Compound & Functional & Remark & Result \\
\hline
junction between β-(Al₀.₇₅Ga₀.₂₅)₂O₃ and β-Ga₂O₃ grown on β-Al₁.₅In₀.₂₅Ga₀.₂₅O₃(010) & a dielectric-dependent hybrid + SOC & this method failed a lab check: barrier for holes & valence band lineup (β-(Al0.75Ga0.25)2O3 measured from β-Ga2O3) -0.159 eV \\
junction between AgNb₀.₇₅Sb₀.₂₅O₃ and strontium titanate grown on PbTiO₃(001) & a dielectric-dependent hybrid + SOC & - & valence band lineup (AgNb₀.₇₅Sb₀.₂₅O₃ measured from SrTiO₃) 0.299 eV; calculated E_g(AgNb₀.₇₅Sb₀.₂₅O₃) 2.534 eV; calculated E_g(SrTiO₃) 3.431 eV \\
junction between indium arsenide and ZnSeTe (Te fraction 0.9375) grown on InAs(110) & HSE06 + SOC & - & valence band lineup (InAs measured from ZnSe₀.₀₆₂₅Te₀.₉₃₇₅) 0.144 eV; calculated E_g(InAs) 0.300 eV; calculated E_g(ZnSe₀.₀₆₂₅Te₀.₉₃₇₅) 1.873 eV \\
junction between SrZr₀.₅Ti₀.₅O₃ and KNb₀.₂₅Sb₀.₇₅O₃ grown on KNb₀.₂₅Sb₀.₇₅O₃(001) & a dielectric-dependent hybrid + SOC & - & valence band lineup (SrZr₀.₅Ti₀.₅O₃ measured from KNb₀.₂₅Sb₀.₇₅O₃) 0.455 eV; calculated E_g(SrZr₀.₅Ti₀.₅O₃) 4.572 eV; calculated E_g(KNb₀.₂₅Sb₀.₇₅O₃) 3.201 eV \\
junction between In₀.₁₈₇₅Al₀.₆₈₇₅Ga₀.₁₂₅As₀.₃₁₂₅P₀.₆₈₇₅ and aluminum arsenide grown on GaAs(001) & HSE06 + SOC & - & valence band lineup (In₀.₁₈₇₅Al₀.₆₈₇₅Ga₀.₁₂₅As₀.₃₁₂₅P₀.₆₈₇₅ measured from AlAs) -0.083 eV; calculated E_g(In₀.₁₈₇₅Al₀.₆₈₇₅Ga₀.₁₂₅As₀.₃₁₂₅P₀.₆₈₇₅) 1.977 eV; calculated E_g(AlAs) 1.971 eV \\
junction between β-Al₀.₇₅In₀.₂₅GaO₃ and β-Ga₂O₃ grown on β-Ga₂O₃(001) & a dielectric-dependent hybrid + SOC & this method failed a lab check: barrier for holes & valence band lineup (β-Al₀.₇₅In₀.₂₅GaO₃ measured from β-Ga₂O₃) -0.013 eV \\
junction between β-(Al₀.₂₅Ga₀.₇₅)₂O₃ and β-Al₁.₂₅In₀.₂₅Ga₀.₅O₃ grown on β-Ga₂O₃(010) & a dielectric-dependent hybrid + SOC & this method failed a lab check: barrier for holes & valence band lineup (β-(Al0.25Ga0.75)2O3 measured from β-Al1.25In0.25Ga0.5O3) 0.200 eV \\
K0.5Na0.5Ta0.5Nb0.5O3/LaAl0.25Sc0.75O3 on K0.5Na0.5Ta0.5Nb0.5O3(001) & a dielectric-dependent hybrid + SOC & - & valence band lineup (K₀.₅Na₀.₅Ta₀.₅Nb₀.₅O₃ measured from LaAl₀.₂₅Sc₀.₇₅O₃) -0.095 eV; calculated E_g(K₀.₅Na₀.₅Ta₀.₅Nb₀.₅O₃) 3.460 eV; calculated E_g(LaAl₀.₂₅Sc₀.₇₅O₃) 6.293 eV \\
junction between SrZr₀.₇₅Sn₀.₂₅O₃ and barium zirconate grown on SrZr₀.₇₅Sn₀.₂₅O₃(001) & a dielectric-dependent hybrid + SOC & - & valence band lineup (SrZr₀.₇₅Sn₀.₂₅O₃ measured from BaZrO₃) -0.160 eV; calculated E_g(SrZr₀.₇₅Sn₀.₂₅O₃) 6.24 eV; calculated E_g(BaZrO₃) 5.30 eV \\
Al0.0625Ga0.9375N/Al0.875Ga0.125N on GaN(0001) & HSE06 + SOC & this method failed a lab check: barrier for holes & valence band lineup (Al₀.₀₆₂₅Ga₀.₉₃₇₅N measured from Al₀.₈₇₅Ga₀.₁₂₅N) 0.410 eV \\
junction between germanium and Cd₀.₄₃₇₅Mg₀.₅₆₂₅S₀.₈₁₂₅Se₀.₁₈₇₅ grown on Ge(110) & HSE06 + SOC & - & valence band lineup (Ge measured from Cd₀.₄₃₇₅Mg₀.₅₆₂₅S₀.₈₁₂₅Se₀.₁₈₇₅) 2.29 eV; calculated E_g(Ge) 0.716 eV; calculated E_g(Cd₀.₄₃₇₅Mg₀.₅₆₂₅S₀.₈₁₂₅Se₀.₁₈₇₅) 3.01 eV \\
K0.5Na0.5NbO3/LaGaO3 on GdScO3(001) & a dielectric-dependent hybrid + SOC & - & valence band lineup (K₀.₅Na₀.₅NbO₃ measured from LaGaO₃) 0.106 eV; calculated E_g(K₀.₅Na₀.₅NbO₃) 3.017 eV; calculated E_g(LaGaO₃) 5.561 eV \\
junction between HgZnSe (Hg fraction 0.3125) and indium phosphide grown on InP(110) & HSE06 + SOC & - & valence band lineup (Hg₀.₃₁₂₅Zn₀.₆₈₇₅Se measured from InP) -0.127 eV; calculated E_g(Hg₀.₃₁₂₅Zn₀.₆₈₇₅Se) 1.185 eV; calculated E_g(InP) 1.384 eV \\
junction between AlPSb (Sb fraction 0.25) and gallium arsenide grown on GaAs(001) & HSE06 + SOC & - & valence band lineup (AlP₀.₇₅Sb₀.₂₅ measured from GaAs) -0.356 eV; calculated E_g(AlP₀.₇₅Sb₀.₂₅) 1.504 eV; calculated E_g(GaAs) 1.304 eV \\
junction between β-Al₀.₇₅In₀.₂₅GaO₃ and β-Al₁.₅In₀.₂₅Ga₀.₂₅O₃ grown on β-Al₁.₂₅Ga₀.₇₅O₃(010) & a dielectric-dependent hybrid + SOC & this method failed a lab check: barrier for holes & valence band lineup (β-Al₀.₇₅In₀.₂₅GaO₃ measured from β-Al₁.₅In₀.₂₅Ga₀.₂₅O₃) 0.257 eV \\
junction between Sr₀.₅Pb₀.₅Zr₀.₅Ti₀.₅O₃ and strontium hafnate grown on PrScO₃(001) & a dielectric-dependent hybrid + SOC & - & valence band lineup (Sr₀.₅Pb₀.₅Zr₀.₅Ti₀.₅O₃ measured from SrHfO₃) 1.351 eV; calculated E_g(Sr₀.₅Pb₀.₅Zr₀.₅Ti₀.₅O₃) 3.294 eV; calculated E_g(SrHfO₃) 6.371 eV \\
junction between potassium niobate and Ba₀.₅Pb₀.₅TiO₃ grown on KNbO₃(001) & a dielectric-dependent hybrid + SOC & - & valence band lineup (KNbO₃ measured from Ba₀.₅Pb₀.₅TiO₃) -0.678 eV; calculated E_g(KNbO₃) 2.889 eV; calculated E_g(Ba₀.₅Pb₀.₅TiO₃) 2.592 eV \\
junction between β-(Al₀.₁₂₅Ga₀.₈₇₅)₂O₃ and β-Al₀.₇₅In₀.₂₅GaO₃ grown on β-Ga₂O₃(001) & a dielectric-dependent hybrid + SOC & this method failed a lab check: barrier for holes & valence band lineup (β-(Al0.125Ga0.875)2O3 measured from β-Al0.75In0.25GaO3) 0.010 eV \\